Zr4Mn2Ir4NiPtAl4 (I-42m) | HSE03 | density of states within about 0.4 eV of the Fermi level: 0.262 states/eV per atom
Rb4AuHCl2 (P2/m), on the lattice of Cs4AuHCl2 | HSE06 hybrid DFT | lowest optical phonon at the zone centre (negative if imaginary): -49.19 cm⁻¹
Zr2ON2 (#1) | HSE06 hybrid DFT | calculated least direct gap: 2.87 eV | calculated band gap with spin-orbit coupling: 2.80 eV
La5Co2Zn2 (#64) | r2SCAN meta-GGA | quadrupole coupling size (Zn): 10.0 MHz | highest NQR line (Zn): 2.98 MHz
TiMoAuAl (#47) | r2SCAN meta-GGA | plasma frequency: 3.89 eV | rms Fermi velocity: 4.00 ×10⁵ m/s | resistivity times mean free path: 14.3 ×10⁻¹⁶ Ω m² | lowest plasma frequency: 3.06 eV | highest plasma frequency: 4.74 eV | resistivity times mean free path along best axis: 10.6 ×10⁻¹⁶ Ω m²
monocalcium gallate (#4) | HSE06 hybrid DFT | calculated least direct gap: 4.79 eV
Sr2CdBi2 (#36), lattice fixed to that of Sr2MgBi2 | HSE06 hybrid DFT | calculated smallest direct gap: 0.480 eV
Cu3TaTe3S (#160) | r²SCAN+rVV10 | rms displacement along one axis at 0 K (Cu): 0.049 Å | rms displacement along one axis at 0 K (Ta): 0.031 Å | rms displacement along one axis at 0 K (Te): 0.038 Å | rms displacement along one axis at 0 K (S): 0.050 Å
Y2CS (#194) | r2SCAN meta-GGA | hole mass (in the ab plane): 0.63 m_e | hole mass (along c): 0.48 m_e
Ba2PtSe (#123) | RS-DDH | calculated smallest direct gap: 1.886 eV
Zr8ON2 (#12) | r2SCAN meta-GGA | nearest neighbours (Zr–N): 2.18 Å | nearest neighbours (Zr–O): 2.23 Å
Y5Rh2Pt2 (#64) | r2SCAN meta-GGA | unscreened plasma energy of free electrons: 2.30 eV | least unscreened plasma energy over polarisations: 2.20 eV | lowest plasmon: 11.01 eV | plasmonic quality −ε1/ε2 at 633 nm: 0.16 | sunlight absorbed by an opaque piece: 42 % | daylight through a 10 nm film: 27 %
MnCrTe3 (#148) | r²SCAN+rVV10 | sizes of spin moments (with spin-orbit coupling, Mn): 4.10 μB | sizes of spin moments (with spin-orbit coupling, Cr): 3.30 μB | sizes of spin moments (with spin-orbit coupling, Te): 0.17 μB | net spin moment (with spin-orbit coupling): 7.08 μB per formula unit
ordered HfS1.5Se0.5 (#164), freestanding sheet, 1-layer slab | rev-vdW-DF2 | calculated smallest direct gap: 0.907 eV
CoAl2TeO8 (Cmmm) | MS0 | calculated gap between filled and empty levels: 0.472 eV
Tl5AsSe (P21/m) | r²SCAN+rVV10 | resistivity times mean free path along worst axis: 90.4 ×10⁻¹⁶ Ω m²
TlPtIO6 (P312) | r2SCAN meta-GGA | electrons per atom (filled shells, Tl 6s): 1.9 | band centre from the valence band top (filled shells, Tl 6s): -2.35 eV | electrons per atom (filled shells, Tl 6p): 0.4 | band centre from the valence band top (filled shells, Tl 6p): -3.48 eV | electrons per atom (filled shells, Pt 5d): 7.6 | band centre from the valence band top (filled shells, Pt 5d): -3.57 eV
PaOTeBr (R3m) | r²SCAN+rVV10 | formation energy: -2.22 eV/atom
(103)-oriented ThCr2Si2-type ScCo2Si2 surface, top layer Co, then Si | r2SCAN meta-GGA | outer atoms move out from slab middle (Co): -0.19 Å
V5C4N (R-3m) | DFT (PBEsol) (remark: without LO-TO splitting) | highest zone-center phonon: 728 cm-1
SrIrAs2 (#63) | r2SCAN meta-GGA | mean Bader basin volume (Sr): 18.4 Å³ | mean Bader basin volume (Ir): 22.0 Å³ | mean Bader basin volume (As): 22.6 Å³
NaYIn2Br6 (#146) | DFT (PBEsol) | formation energy: -1.43 eV/atom
thortveitite-type scandium digermanate (#12), -1.5% (100) biaxial strain | HSE06+BSE | binding energy of the lowest direct exciton: 0.804 eV | energy of the lowest bright exciton: 5.562 eV | refractive index at 589 nm with excitons: 1.965 [observed: unstrained Sc2Ge2O7 (C2/m): refractive index = 1.847]
SbNO2F6 (#65) | r²SCAN+D3(BJ) | formation energy: -1.77 eV/atom